Calculated properties

We ran SevenNet-l3i5+D3(BJ) (machine-learned potential) on NaSr2O6I (space group R-3) (remark: doubtful: the cell is unstable against strain in DFT) and found that its polycrystalline shear modulus in the Voigt-Reuss-Hill approximation is 26.09 GPa, its Young's modulus (Voigt–Reuss–Hill average) is 70.48 GPa, its elastic constant C11 is 123.7 GPa, its elastic constant C12 is 64.49 GPa, its elastic constant C13 is 47.46 GPa and its elastic constant C33 is 142.9 GPa.
When tetragonal AlPSe4 (space group I-4) is calculated with PET-OMAD-S (machine-learned potential), the polycrystalline shear modulus in the Voigt-Reuss-Hill approximation is 12.14 GPa, the Young's modulus (Voigt–Reuss–Hill average) is 30.10 GPa, the elastic constant C11 is 34.25 GPa, the elastic constant C12 is 2.13 GPa, the elastic constant C13 is 20.85 GPa and the elastic constant C33 is 33.89 GPa.
As measured, CdTe (F-43m) has a shear modulus of 14.2 GPa. As measured, CdTe (cubic, F-43m) has a Young's modulus of 36.52 GPa. When hexagonal CdTe (space group P6422) is calculated with r2SCAN meta-GGA, the polycrystalline shear modulus in the Voigt-Reuss-Hill approximation is 18.56 GPa, the Young's modulus (Voigt–Reuss–Hill average) is 49.06 GPa, the elastic constant C11 is 66.46 GPa, the elastic constant C12 is 29.74 GPa and the elastic constant C13 is 36.97 GPa.
We ran MACE-MPA-0 (machine-learned potential) on Li8Be4SnGe3 (space group P-43m) and found that its polycrystalline shear modulus in the Voigt-Reuss-Hill approximation is 48.20 GPa, its Young's modulus (Voigt–Reuss–Hill average) is 113.1 GPa, its highest Γ-point phonon frequency of the simulation cell is 460.6 cm⁻¹, its enthalpy of mixing ΔH_mix from the F-43m end members Li2BeSn and Li2BeGe is 6.369 meV/atom, its Poisson's ratio (Voigt–Reuss–Hill average) is 0.173 and its aggregate compressional wave velocity VP is 5.887 km s⁻¹.
We ran PET-OMAD-S (machine-learned potential) on RbScSeS (space group Pm) (1 + 1 superlattice) and found that its polycrystalline shear modulus in the Voigt-Reuss-Hill approximation is 26.35 GPa, its Young's modulus (Voigt–Reuss–Hill average) is 66.03 GPa, its Poisson's ratio (Voigt–Reuss–Hill average) is 0.253, its aggregate compressional wave velocity VP is 4.467 km s⁻¹, its polycrystalline shear wave velocity is 2.568 km s⁻¹ and its Debye temperature from elastic constants is 290.1 K.
We ran PET-OMat-S (machine-learned potential) on monoclinic Pd2Ba3P4 (space group C2/m) and found that its polycrystalline shear modulus in the Voigt-Reuss-Hill approximation is 35.82 GPa, its Young's modulus (Voigt–Reuss–Hill average) is 90.36 GPa, its Poisson's ratio (Voigt–Reuss–Hill average) is 0.261, its aggregate compressional wave velocity VP is 4.421 km s⁻¹, its polycrystalline shear wave velocity is 2.513 km s⁻¹ and its Debye temperature from elastic constants is 286.9 K.
When tetragonal Ni2PtCo (space group I-4m2) is calculated with PET-OMat-S (machine-learned potential), the polycrystalline shear modulus in the Voigt-Reuss-Hill approximation is 92.97 GPa, the Young's modulus (Voigt–Reuss–Hill average) is 238.2 GPa, the elastic constant C11 is 256.3 GPa, the elastic constant C12 is 142.9 GPa, the elastic constant C13 is 140.3 GPa and the elastic constant C33 is 270.8 GPa.
We ran PET-OMAD-S (machine-learned potential) on orthorhombic SnRh2Ti (space group Immm) and found that its polycrystalline shear modulus in the Voigt-Reuss-Hill approximation is 80.75 GPa, its Young's modulus (Voigt–Reuss–Hill average) is 212.3 GPa, its Poisson's ratio (Voigt–Reuss–Hill average) is 0.315, its aggregate compressional wave velocity VP is 5.423 km s⁻¹, its polycrystalline shear wave velocity is 2.821 km s⁻¹ and its Debye temperature from elastic constants is 379.1 K.
When tetragonal Au3Li2Er (space group P4/mmm) is calculated with SevenNet-l3i5 (machine-learned potential) (remark: not the ground state), the polycrystalline shear modulus in the Voigt-Reuss-Hill approximation is 17.88 GPa, the Young's modulus (Voigt–Reuss–Hill average) is 49.12 GPa, the elastic constant C11 is 72.17 GPa, the elastic constant C12 is 52.27 GPa, the elastic constant C13 is 63.70 GPa and the elastic constant C33 is 103.1 GPa.
We ran SevenNet-l3i5 (machine-learned potential) on monoclinic Cu2MoTaTi2 (space group P21/m) (2:2 superlattice) and found that its polycrystalline shear modulus in the Voigt-Reuss-Hill approximation is 38.57 GPa, its Young's modulus (Voigt–Reuss–Hill average) is 106.6 GPa, its Poisson's ratio (Voigt–Reuss–Hill average) is 0.382, its aggregate compressional wave velocity VP is 4.735 km s⁻¹, its polycrystalline shear wave velocity is 2.067 km s⁻¹ and its Debye temperature from elastic constants is 279.8 K.
When trigonal CdLi2STe (space group P3m1) is calculated with GGA-PBEsol, the polycrystalline shear modulus in the Voigt-Reuss-Hill approximation is 14.50 GPa, the Young's modulus (Voigt–Reuss–Hill average) is 38.06 GPa, the elastic constant C11 is 57.81 GPa, the elastic constant C12 is 29.34 GPa and the elastic constant C13 is 19.57 GPa.
When rhombohedral Ga3InGe4O14 (space group R-3m) is calculated with GGA-PBEsol, the polycrystalline shear modulus in the Voigt-Reuss-Hill approximation is 68.63 GPa, the Young's modulus (Voigt–Reuss–Hill average) is 186.3 GPa, the highest Γ-point phonon frequency of the simulation cell is 870.1 cm⁻¹, the Poisson's ratio (Voigt–Reuss–Hill average) is 0.357, the aggregate compressional wave velocity VP is 6.942 km s⁻¹ and the polycrystalline shear wave velocity is 3.272 km s⁻¹.